DFT results

## Sn2Rh4YLa in P-6m2, hexagonal
r²SCAN results
orbital-resolved DOS at EF for La 5d (eV⁻¹ per La atom): 0.55
orbital-resolved DOS at EF for La 4f (eV⁻¹ per La atom): 0.053
orbital-resolved DOS at EF for Y 4d (eV⁻¹ per Y atom): 0.53
orbital-resolved DOS at EF for Rh 4d (eV⁻¹ per Rh atom): 0.39
orbital-resolved DOS at EF for Sn 5s (eV⁻¹ per Sn atom): 0.030
orbital-resolved DOS at EF for Sn 5p (eV⁻¹ per Sn atom): 0.42